1. Nb2W3Mo4 (space group P-3m1): PBEsol lowest optical phonon at the zone centre (negative if imaginary) 117.9 cm⁻¹
2. monoclinic Na2MnTiS4 (space group P2/m): r²SCAN mean phonon frequency 192 cm-1, Debye temperature of the mean phonon frequency 369 K, widest phonon gap 0 cm-1, zero point energy 35.7 meV/atom, isochoric specific heat at 298 K 0.666 J/(g K)
3. monoclinic Li3BO3 (space group P2_1/c), B-site Si, in the growth limit that most favours this defect: r2SCAN with HSE06 band edges formation energy with Fermi level in mid gap 1.06 eV
4. CdPb4SSe4 (space group I-4m2), on the lattice of CdHg4SSe4: PET-OMAD-S (machine-learned potential) lowest optical phonon at the zone centre (negative if imaginary) -88.00 cm⁻¹
5. scotlandite (PbSO3): r²SCAN energy above hull 100 meV/atom, cohesive energy 4.25 eV/atom, density 6.47 g/cm³, formation energy with spin-orbit coupling -1.322 eV/atom; vs expt.: density = 6.456 g/cm³ (scotlandite, calculated from X-ray cell); PbSO3 (phase not stated): formation enthalpy = -669.9 kJ/mol (298 K)
6. rhombohedral ScWN3 (space group R3c): r²SCAN (remark: signs depend on the cell's orientation) electrons' part of the Pockels coefficient (r33) 4.69 pm/V, electrons' part of the Pockels coefficient (r51) 0.38 pm/V, electrons' part of the Pockels coefficient (r13) 0.27 pm/V, electrons' part of the Pockels coefficient (r22) -0.50 pm/V
7. tetragonal Ca4Ti3O10 (space group I4/mmm): r²SCAN volume 11.9 Å³/atom
8. monoclinic MnAsO4·H2O (space group C2/c): r2SCAN+U shifted to the HSE06 gap refractive index at 589 nm (at 50° from c) 1.74, refractive index at 589 nm (along b) 1.85, refractive index at 589 nm (at 28° from a) 1.92
9. AuAlTe2 (space group I-42d): HSE06 calculated smallest direct gap 1.138 eV, hole mass (harmonic mean over directions) 0.211 m_e
10. triclinic Ag2Zn2Mo3O12 (space group P1): r2SCAN shifted to the HSE06 gap refractive index at 589 nm (at 38° from c) 2.13, refractive index at 589 nm (at 26° from a) 2.15, refractive index at 589 nm (at 23° from b) 2.17
11. trigonal SrLa2 (space group P-3m1): r²SCAN plasma frequency 1.77 eV, rms Fermi velocity 2.45 ×10⁵ m/s, resistivity times mean free path 40.9 ×10⁻¹⁶ Ω m², lowest plasma frequency 1.68 eV, highest plasma frequency 1.95 eV, resistivity times mean free path along best axis 35.4 ×10⁻¹⁶ Ω m²
12. MnO2 (space group P42/m): r2SCAN+U shifted to the HSE06 gap onset of direct absorption at 1 per μm 3.30 eV, calculated onset above band gap 0.13 eV, onset of direct absorption at 10 per μm 3.80 eV, direct absorption at 589 nm 0.00 per μm, efficiency of an ideal solar cell 0.5 μm thick by direct absorption 2.1 %
13. KSc(SeO4)2 (space group C2/m): r²SCAN mean Bader basin volume (K) 20.7 Å³, mean Bader basin volume (Sc) 8.4 Å³, mean Bader basin volume (Se) 8.4 Å³, mean Bader basin volume (O) 17.3 Å³
14. alpha-Cu2P2O7, 300 K: r²SCAN cubic forces at classical thermal displacements percent of harmonic 14
15. monolayer WSSe (S side down) on Ag(100): r2SCAN+rVV10 unrelaxed work of separation 0.701 J/m², spacing 2.65 Å, work function of the contact 4.356 eV
16. Zr2RhGe2 (space group P4/mbm): r²SCAN absorption of a small sphere in water (400 to 700 nm) 11 μm²/μm³, absorption of a small sphere in water (700 to 1350 nm) 4.0 μm²/μm³
17. orthorhombic VCrB (space group Cmcm): r²SCAN electrons per atom (filled shells, V 3d) 3.9, band centre from the Fermi level (filled shells, V 3d) -2.53 eV, electrons per atom (filled shells, Cr 3d) 5.0, band centre from the Fermi level (filled shells, Cr 3d) -2.36 eV, electrons per atom (filled shells, B 2p) 2.6, band centre from the Fermi level (filled shells, B 2p) -4.77 eV
18. Magnéli phase V8O15, uniaxial [010] strain of +2.25%: PBEsol (remark: doubtful: the smearing may have much effect on the result) net magnetic moment 0.43 μB/atom
19. monoclinic La4IrSn (space group C2/c): r²SCAN permittivity at 633 nm (ε1) 0.10, permittivity at 633 nm (ε2) 21
20. cassiterite (SnO2), complex formed by interstitial H and interstitial H: HSE06 net spin moment (charge +2) 0 μB
21. tetragonal BaGa2Sn2 (space group I4/mmm): r²SCAN colour CIELAB (L*) 82, colour CIELAB (a*) 0.00, colour CIELAB (b*) -2, colour CIELAB (C*) 2
22. monoclinic CaTmAgTe3 (space group P2_1/m): r2SCAN+rVV10 (remark: 4f levels left out) calculated band gap 0.83 eV
23. orthorhombic VMo2TaS8 (space group Pmm2): PBEsol density of states within about 0.4 eV of the Fermi level 0.513 states/eV per atom
24. monoclinic CrZr2S4 (space group C2/m): r²SCAN states at the Fermi level per eV per atom of its element (Cr 3d) 0.32, states at the Fermi level per eV per atom of its element (Zr 4d) 0.59, states at the Fermi level per eV per atom of its element (S 3p) 0.077